Computed values

According to PET-OMat-S (machine-learned potential), ZnPt2Ga (I4/mmm) has a unit-cell volume of 118.9 Å³ and a number of formula units Z of 2.
According to r²SCAN, BiCu3S3 (P212121) has a unit-cell volume (28 atoms) of 537.9 Å³.
According to r²SCAN, tetragonal Cu₂ZnI₄ (I-42m, no. 121) has a unit-cell volume (Z = 2) of 439.2 Å³.
According to r²SCAN, stannite CZTSe has a unit-cell volume of 370.1 Å³, a number of formula units Z of 2 and a volume per atom of 23.13 Å³.